Computed values

At the DFT-r2SCAN level, Ta3YO9 (space group Pnma) shows a calculated band-gap energy of 3.27 eV.
At the DFT-r2SCAN level, HgZnMg2Se4 (space group Cm) (-1% uniaxial strain along [100]) shows a calculated band-gap energy of 1.54 eV.
According to DFT-r2SCAN, NpCoKS3 (space group P21/m) has a calculated band-gap energy of 0.00 eV.
At the DFT-HSE06 level, Tl6Br3ClF2 (space group C2/m) shows a calculated band-gap energy of 2.40 eV.